Calculated properties

LaAgSb2 (lanthanum silver antimonide) (P4/nmm, no. 129); r²SCAN + spin-orbit coupling (remark: The undoped crystal's own electrons and holes change the coefficient by 10 μV/K or more up to 10²¹ per cm³ at 300 K, up to 10²¹ at 600 K and up to 10²¹ at 900 K, and the second set's often at heavier doping and lower temperature too. Those values, of which some even have their sign reversed, hang on the overlap, and on giving electrons and holes the same relaxation time. r2SCAN can close a real gap); σa/τ (undoped, 300 K) 510 ×10¹⁸ per Ω m s; σa/τ (undoped, 600 K) 490 ×10¹⁸ per Ω m s; σa/τ (undoped, 900 K) 490 ×10¹⁸ per Ω m s; conductivity-to-relaxation-time ratio (undoped, c direction, 300 K) 20 ×10¹⁸ per Ω m s